tetragonal Cs2OsOCl5 [I4mm, no. 107] was studied in r²SCAN+rVV10, where its total magnetic moment per atom equals 0.00 Bohr magnetons per atom.
monoclinic ordered CuAlSe1.5S0.5 [C2, no. 5] was studied in r²SCAN+rVV10, where its total magnetic moment per atom equals 0.00 Bohr magnetons per atom.
Within DFT-r2SCAN, tetragonal ordered Zr0.25Ti0.75Zn [P4/mmm, no. 123] is found to have a total magnetic moment per atom of 0.00 Bohr magnetons per atom.
The (001) surface of PuSb [Fm-3m] (12.3 Å film) was studied in PBEsol+SOC, where its total magnetic moment per atom equals 2.34 Bohr magnetons per atom.